formula	symmetry	functional	bulk modulus [GPa]
Ba-Cu-Ag compound Ba₂CuAg	R3m, #160	PET-OMat-S (machine-learned potential)	10